With r2SCAN, we obtain for Ta4Ir5Sb5 (I-4, No. 82) (at 300 K) a lattice thermal conductivity (kL) of 13 W/(m K), a monoisotopic lattice thermal conductivity of 13 W/(m K), a phonon thermal conductivity for a grain size of 100 nm of 6.1 W/(m K), a lattice component of thermal diffusivity of 6.7 mm²/s, a heat capacity at constant volume (Cv) of 1.88 MJ/(m³ K) and a heat-capacity-weighted anharmonic linewidth-to-frequency ratio in percent of 0.30.
With r2SCAN, we obtain for Pt3Cu4 (001) (C2/m, No. 12) (12.2 Å film) a mean nearest-neighbour distance of 2.555 Å, a slab thickness d between the centres of the outermost atoms of 11.12 Å and a minimum interatomic distance of 2.500 Å.
Calculations on CaRhIrP2 (C2/m, No. 12) with r2SCAN yield a number of 4d electrons per rhodium atom in filled states of 8.3, an occupied Rh 4d band centre relative to EF of -3.55 eV, a number of 5d electrons per iridium atom in filled states of 7.9, an occupied Ir 5d band centre relative to EF of -3.95 eV, a number of 3p electrons per phosphorus atom in filled states of 3.7 and an occupied P 3p band centre relative to EF of -4.75 eV.
With r2SCAN, we obtain for MgZn4Te5 (01-11) (P3m1, No. 156) a γ_surf of 0.3 J/m².
With r2SCAN+rVV10 with HSE06 band edges, we obtain for CsCdAsSe3 (P21/c, No. 14) an n-type pinning energy below the conduction band minimum of 0.85 eV.
Calculations on Sc2MnH6 (331) (Fm-3m, No. 225) with r2SCAN yield an E_vac − EF of 2.7 eV.
Calculations on alumotantite (AlTaO4) with r2SCAN yield a position of the strongest Raman peak of 843 cm^-1, a percentage of the total Raman spectral area in the strongest line of 27, a scattering efficiency of the strongest Raman line of 170 ×10⁻⁹ per cm per sr, a Raman efficiency summed over all modes of 640 ×10⁻⁹ per cm per sr and an average electronic dielectric constant of 4.49.
With r2SCAN+rVV10, we obtain for Rb2CuRhBr6 (P-3m1, No. 164) an effective mass of electrons of 1.00 mₑ.
With r2SCAN+rVV10, we obtain for Y4IrSe2 (Cmcm, No. 63) a total spin magnetization with SOC of 0.33 μB per formula unit.
With r2SCAN, we obtain for Li2CuN (Pnma, No. 62) a volume of 11 A^3/atom.
Calculations on BaSnSi2O6 (Cmcm, No. 63) (at 600 K) with r2SCAN yield a wavenumber below which modes carry 50% of the heat in a polycrystal with 100 nm grains of 71 cm^-1 and a wavenumber below which modes carry 90% of the heat in a polycrystal with 100 nm grains of 661 cm^-1.
Calculations on cubic GeTe (100) covered by NbGa3 (001) with r2SCAN+rVV10 (remark: this method failed a lab check: work of separation) yield an interfacial work of separation of 1.33 J/m².